Calculations on monoclinic Li2CrBr4 (C2/m) (+1.6% biaxial strain parallel to (010), zero out-of-plane strain) with HSE06 hybrid DFT yield a hole mass (harmonic mean over directions) of 2.739 m_e, a largest spin moment on one atom of 3.743 μB, an energy relative to the unstrained cell of 1.361 meV/atom and a mean in-plane stress, positive in tension of 0.589 GPa.

Calculations on Hf2NbV5S12 (P1) with GGA-PBEsol (remark: doubtful) yield a hole mass (harmonic mean over directions) of 1.134 m_e.

Calculations on an isolated sheet of triclinic NbSe2IBr (P-1) (N = 2 layers) with r2SCAN+D3(BJ) (remark: doubtful) yield a hole mass (harmonic mean over directions) of 1.779 m_e.

Calculations on Li2AgAuP4 (P1) (1 + 1 superlattice) with N12 (remark: doubtful) yield a hole mass (harmonic mean over directions) of 0.462 m_e.